Simulation summary

AgTcH2F8 in P-1 | r²SCAN+rVV10 | conventional cell volume (Z = 1): 148.1 Å³
Ba2TeO in P4/mmm, no. 123 | DFT-PBEsol | unit cell volume: 134.0 Å³ | number of formula units Z: 1
Rh8Pt in I4/mmm | DFT (r2SCAN) | unit cell volume (18 atoms): 250.0 Å³
B2 ZnMn in Pm-3m, no. 221 | SCAN+rVV10 | unit cell volume: 27.91 Å³ | number of atoms in the cell: 2 | volume per atom: 13.96 Å³
half-Heusler LiAlGe | revTPSS | volume of the conventional unit cell: 213.1 Å³ | number of formula units Z: 4
cobalt niobium oxide CoNb2O6 in Pbcn, no. 60 | hybrid DFT (HSE06) | unit cell volume (Z = 4): 408.2 Å³ | volume per atom: 11.34 Å³
fluorite CdF2 in Fm-3m | DFT (r2SCAN) | volume of the unit cell (12 atoms): 157.8 Å³
RhCu2Al in F-43m | hybrid DFT (HSE06) | cell volume V (16 atoms): 203.9 Å³
C10H8Br2Cl2Bi2Pt in P-1, no. 2 | r²SCAN+D3(BJ) | volume of the unit cell (25 atoms): 372.3 Å³ | volume per atom: 14.89 Å³
Ge2Si5C in Pmm2, no. 25 | PET-OMat-S (machine-learned potential) | unit cell volume: 146.3 Å³ | number of atoms in the cell: 8 | volume per atom: 18.29 Å³
PbSi4C3Ge2 in Cm, no. 8 | PET-OMAD-S (machine-learned potential) | cell volume V: 304.1 Å³ | number of atoms in the cell: 20
Si2Te3 in P-31m | rev-vdW-DF2 | unit-cell volume: 280.9 Å³ | number of formula units Z: 2
KAgCrO4 in I-4 | PET-MAD-S 1.6 (machine-learned potential) (remark: doubtful: it relaxed to a cell whose proportions differ from the given one's by over 8%) | volume of the unit cell (14 atoms): 276.3 Å³
intermetallic ZrTa2Ti3 in P4/mmm, no. 123 | DFT (r2SCAN) | cell volume: 110.9 Å³ | number of formula units Z: 1 | volume per atom: 18.49 Å³
tantalum niobium selenide Ta4NbSe10 in Cm, no. 8 | r²SCAN+D3(BJ) | unit cell volume (30 atoms): 662.6 Å³
intermetallic MgLuY in I4mm, no. 107 | DFT-PBEsol | cell volume V: 162.0 Å³ | number of atoms in the cell: 6